Computed values

rhombohedral KNa2DyCl6 (#146)
functional: r²SCAN+rVV10
remark: 4f levels left out
ΔE_hull: 30 meV/atom
mass density: 2.80 g cm⁻³

ZnMnAl4Se8 (P-4)
functional: r²SCAN+rVV10
shear elastic modulus: 24.8 GPa
E: 62.7 GPa
Poisson ratio: 0.27
mass density: 4.22 g cm⁻³
bulk modulus B: 44.3 GPa
universal elastic anisotropy index: 0.98

bcc niobium, neutral V_Nb, at the Nb-rich extreme
functional: r2SCAN
formation energy: 2.93 eV
experiment: Nb (bcc, Im-3m): vacancy formation energy 2.5 eV

tetragonal Sr2Sb (#139)
functional: r²SCAN+rVV10
ε′(633 nm): 8.5
imaginary part of the dielectric function at 633 nm: 3.2

monoclinic HfAu9 (#12)
functional: r2SCAN
Hf-site V_zz: 5.70 ×10²¹ V/m²
magnitude of e²qQ/h at the Hf site: 465 MHz
highest pure quadrupole resonance frequency of hafnium: 96.4 MHz

cubic BaPtSi (#198)
functional: WC
density of states N(E) averaged over approximately E_F ± 0.4 eV: 0.297 states/eV per atom

TaVSi2P2 (P4mm), on the lattice of TaVSi2As2
functional: MN12-SX
calculated energy band gap: 0.00 eV

monoclinic CsNaAgAs (#11)
functional: r²SCAN+rVV10
ΔE_hull: 33 meV/atom
cohesive energy: 2.48 eV/atom
mass density: 4.46 g cm⁻³

monoclinic Cs3GaO3 (#14), (10-1) slab
functional: r2SCAN
remark: perhaps lowered by a distortion
surface energy: 0.23 J/m²

tetragonal K5Pr4Si4O16F (#82), absolute temperature 300 K
functional: r2SCAN
a-axis κ_ph within one 100 nm crystallite: 1.6 W/(m·K)
b-axis lattice thermal conductivity of a single 100 nm grain: 1.6 W/(m·K)
lattice contribution to the thermal conductivity along c within one grain of size 100 nm: 2.0 W/(m·K)

hexagonal sodium diselenide (#194)
functional: r²SCAN+SOC
remark: The undoped crystal's own electrons and holes change the coefficient by 10 μV/K or more up to 10¹⁸ per cm³ at 600 K and up to 10¹⁹ at 900 K, and the second set's often at heavier doping and lower temperature too. Those values, of which some even have their sign reversed, hang on the gap, and on giving electrons and holes the same relaxation time. r2SCAN usually makes a gap too narrow. HSE06 gives these bands a gap of 1.27 eV
thermopower of the undoped material at 600 K assuming DOS-proportional scattering: -595 uV/K
thermopower of the undoped material at 900 K assuming DOS-proportional scattering: -412 uV/K

trigonal NaLi2AcBi2 (#164)
functional: r²SCAN+rVV10 shifted to the HSE06 gap
refractive index at 589 nm (E ⊥ c): 4.49
refractive index along the c axis at 589 nm: 3.83

rhombohedral MgMnTe2 (#160)
functional: r²SCAN+rVV10
magnitude of e²qQ/h at the Mn site: 1.59 MHz
highest pure quadrupole resonance frequency of manganese: 0.476 MHz

tetragonal Zn5OTe4 (#82)
functional: r2SCAN
formation enthalpy: -0.69 eV/atom

tetragonal Zr2WSi2 (#127)
functional: PET-OMat-S (machine-learned potential)
lowest zone-centre optic mode frequency (negative when imaginary): 104.5 cm^-1

tetragonal FeNi5Pd2 (#139)
functional: r2SCAN
intraband plasma frequency: 5.70 eV
v_F,rms: 4.90 ×10⁵ m/s
ρλ: 9.34 ×10⁻¹⁶ Ω m²
ħω_p,min: 5.16 eV
maximum plasma energy ħω_p: 5.95 eV
ρ_0λ along the best axis: 8.14 ×10⁻¹⁶ Ω m²

trigonal Rb2LiCrI6 (#164)
functional: PBEsol
total magnetic moment per atom: 0.30 Bohr magnetons per atom

orthorhombic ordered SnSe0.5S0.5 (#31)
functional: r²SCAN+rVV10
effective hole mass parallel to a: 0.22 m0
effective mass of holes in the c direction: 0.32 m0
hole eff. mass (b direction): 22 m0

monoclinic PbV4Se8 (#12)
functional: r2SCAN
unsigned on-site spin magnetic moment (V, w/ SOC): 1.56 μ_B
net spin magnetisation including spin-orbit coupling: 6.03 μB per formula unit

cubic La12Co6Bi (#204)
functional: r2SCAN
net spin magnetisation including spin-orbit coupling: 0.70 μB per formula unit

monoclinic Ba2LaTaO6 (#12)
functional: PBEsol
V/N: 15.8 Å³/atom

tetragonal KNaSmNbO5 (#129)
functional: r²SCAN shifted to the HSE06 gap
n(0): 1.87
clamped-ion dielectric permittivity ε(∞): 3.49
refractive index at a wavelength of 589 nm: 1.90
long-wavelength refractive-index anisotropy: 0.013
refractive-index anisotropy at 589 nm: 0.016
Abbe no.: 38

tetragonal CrSnO4 (#119)
functional: r²SCAN+U
solar absorptance of an opaque sample: 79 %
luminous transmittance of a 10 nm thick film: 86 %
hyperbolic spectral bandwidth Δ(ħω): 0.00 eV
⟨ε_2^inter⟩ (800–2500 nm): 6.9

Ti8C3ON3 (R-3m)
functional: r2SCAN
hyperbolic spectral bandwidth Δ(ħω): 0.00 eV
⟨ε_2^inter⟩ (800–2500 nm): 33

orthorhombic dicalcium aluminate (#69), La_Ca, growth conditions most conducive to defect formation
functional: r²SCAN with HSE06 band edges
E_f(q = +1, E_F = E_VBM): -2.92 eV

2H-tantalum diselenide (#194)
functional: r²SCAN+rVV10
mean net atomic charge of Ta from Bader analysis: 1.64 e
mean net atomic charge of Se from Bader analysis: -0.82 e

rhombohedral Mg4ZnGa2 (#166)
functional: r2SCAN
remark: metallic, and in good metals electrons carry most of the heat
Pugh ratio (K/G): 3.13
longitudinal sound velocity: 4.42 km s⁻¹
shear sound velocity: 2.09 km s⁻¹
Debye velocity: 2.35 km s⁻¹
Debye temperature θ_D: 259 K
minimal lattice thermal conductivity (k_min): 0.65 W/(m·K)

La2Ir5Ga4 (Fmmm)
functional: r2SCAN
C_abs/V of a small sphere in water (400–700 nm): 17 μm²/μm³
C_abs/V of a small sphere in water (700–1350 nm): 4.9 μm²/μm³

LaVNiP2 (I-4m2)
functional: r2SCAN
intraband plasma frequency: 1.81 eV
v_F,rms: 2.58 ×10⁵ m/s
ρλ: 42.0 ×10⁻¹⁶ Ω m²
ħω_p,min: 1.70 eV
maximum plasma energy ħω_p: 1.86 eV
ρ_0λ along the best axis: 41.9 ×10⁻¹⁶ Ω m²

monoclinic K3Ag3Ta2S8 (#15)
functional: r²SCAN+rVV10
calculated energy band gap: 2.53 eV

orthorhombic La5PdIn2 (#55)
functional: r2SCAN
formation enthalpy: -0.55 eV/atom

orthorhombic Fe2CoSn3 (#65)
functional: r²SCAN+SOC
magnetocrystalline anisotropy constant: 0.71 MJ/m³
magnetocrystalline anisotropy energy: 0.16 meV per magnetic atom
magnetic anisotropy field H_K: 2.5 T
dimensionless magnetic hardness (κ): 1.33
upper bound on (BH)_max: 101 kJ/m³
spin contribution to the magnetization: 0.71 T